We ran HSE06+D3(BJ) on an atomically thin sheet of AsSeCl [#186] (1 layer) (remark: doubtful: it includes the strain energy of another functional's geometry) and found that its formation energy is -0.26 eV/atom. We ran r²SCAN on Ca2ZnSnO5 [Cmc21] and found that its elastic constant (C44) is 63.8 GPa, its elastic constant (C55) is 36.0 GPa and its elastic constant (C66) is 62.7 GPa.